Computed values

PET-MAD, on structures that it relaxed and DFT didn't run on Sc3TiTa4C8 (R-3m, #166), (01-12) slab (remark: on the ScTaC2 side of (01−12), next to C and Sc) finished: E_a(H2(g) dissociative adsorption, MLIP//MLIP) = 0.31 eV, H2 dissociation barrier from the adsorbed state, with energies and relaxed structures from a machine-learned interatomic potential = 0.42 eV, energy of the H2 dissociation transition state, optimised and evaluated with a machine-learned interatomic potential = 0.31 eV